Simulation summary

Compound, Space group, Method, Result
K-Hg-In compound KHgIn3, I4mm, r2SCAN, resistivity times mean free path along worst axis 19.6 ×10⁻¹⁶ Ω m²
Hf-V-Co compound HfVCo, Imma, r2SCAN, resistivity times mean free path along worst axis 16.4 ×10⁻¹⁶ Ω m²
La-Ir-Zn compound La3IrZn, Fmmm, r2SCAN, resistivity times mean free path along worst axis 25.4 ×10⁻¹⁶ Ω m²
lanthanum aluminum antimonide (La5Al2Sb), I4/mcm, r2SCAN, resistivity times mean free path along worst axis 44.4 ×10⁻¹⁶ Ω m²; spin polarisation of current 2 %
Y2AuSn3, Fmmm, r2SCAN, resistivity times mean free path along worst axis 35.0 ×10⁻¹⁶ Ω m²
V-Fe-Al compound VFeAl12, Amm2, r2SCAN, resistivity times mean free path along worst axis 38.6 ×10⁻¹⁶ Ω m²
La4ZnGeO, Cmcm, r2SCAN, resistivity times mean free path along worst axis 28.4 ×10⁻¹⁶ Ω m²
CmSi2, I41/amd, r2SCAN, resistivity times mean free path along worst axis 19.5 ×10⁻¹⁶ Ω m²